crystal, symmetry, system, method, (+3/0) defect level above the top of the valence band [eV], (+3/0) defect level below the bottom of the conduction band [eV], (0/-1) defect level above the top of the valence band [eV], (0/-1) defect level below the bottom of the conduction band [eV]
In5RbS8, C2/m, "Mn substituting for In, 4i site at (0.15, 0, 0.42)", HSE06, 0.66, 1.67, 0.94, 1.39